{"compound": "monoclinic MgPdP", "space_group": "P21/m", "method": "DFT (r2SCAN)", "ε_1 at 633 nm": 3.1, "imaginary part of the dielectric constant at a wavelength of 633 nm": 6.5}
{"compound": "monoclinic RhIr2Pt2", "space_group": "C2/m", "method": "DFT (r2SCAN)", "ε_1 at 633 nm": -29, "imaginary part of the dielectric constant at a wavelength of 633 nm": 32}
{"compound": "tetragonal HfZrPt6", "space_group": "P4/mmm", "method": "DFT (r2SCAN)", "ε_1 at 633 nm": 12, "imaginary part of the dielectric constant at a wavelength of 633 nm": 40}
{"compound": "rhombohedral CaIn2N2", "space_group": "R-3m", "method": "DFT (r2SCAN)", "ε_1 at 633 nm": 7.8, "imaginary part of the dielectric constant at a wavelength of 633 nm": 12}
{"compound": "hexagonal CaRh2Ge", "space_group": "P63/mmc", "method": "DFT (r2SCAN)", "ε_1 at 633 nm": -5.0, "imaginary part of the dielectric constant at a wavelength of 633 nm": 19}
{"compound": "La2Ni3Si2", "space_group": "C2/m", "method": "DFT (r2SCAN)", "ε_1 at 633 nm": -1.6, "imaginary part of the dielectric constant at a wavelength of 633 nm": 20}
{"compound": "monoclinic Nb5S2", "space_group": "C2/c", "method": "DFT (r2SCAN)", "ε_1 at 633 nm": 2.6, "imaginary part of the dielectric constant at a wavelength of 633 nm": 28}
{"compound": "orthorhombic Nb3Co5", "space_group": "Cmmm", "method": "DFT (r2SCAN)", "ε_1 at 633 nm": 9.0, "imaginary part of the dielectric constant at a wavelength of 633 nm": 29}
{"compound": "orthorhombic Ca2RhIrGe2", "space_group": "Ibam", "method": "DFT (r2SCAN)", "ε_1 at 633 nm": 4.5, "imaginary part of the dielectric constant at a wavelength of 633 nm": 16}
{"compound": "monoclinic La4NiIn", "space_group": "C2/c", "method": "DFT (r2SCAN)", "ε_1 at 633 nm": -7.7, "imaginary part of the dielectric constant at a wavelength of 633 nm": 20}
{"compound": "Ti5MnCo4", "space_group": "P4/mmm", "method": "DFT (r2SCAN)", "ε_1 at 633 nm": 14, "imaginary part of the dielectric constant at a wavelength of 633 nm": 24}
{"compound": "orthorhombic TaPdSe5", "space_group": "Cmcm", "method": "r2SCAN+rVV10", "ε_1 at 633 nm": 2.4, "imaginary part of the dielectric constant at a wavelength of 633 nm": 12}
{"compound": "rhombohedral Ti3Nb3Au2", "space_group": "R32", "method": "DFT (r2SCAN)", "ε_1 at 633 nm": -13, "imaginary part of the dielectric constant at a wavelength of 633 nm": 31}
{"compound": "tetragonal EuMo2Ge2N", "space_group": "P4/mmm", "method": "DFT (r2SCAN)", "ε_1 at 633 nm": 8.3, "imaginary part of the dielectric constant at a wavelength of 633 nm": 22}
{"compound": "LaNiAl5", "space_group": "P4/mmm", "method": "DFT (r2SCAN)", "ε_1 at 633 nm": 7.3, "imaginary part of the dielectric constant at a wavelength of 633 nm": 21}
{"compound": "orthorhombic Hf3Zr3In2", "space_group": "Pmmm", "method": "DFT (r2SCAN)", "ε_1 at 633 nm": -5.7, "imaginary part of the dielectric constant at a wavelength of 633 nm": 22}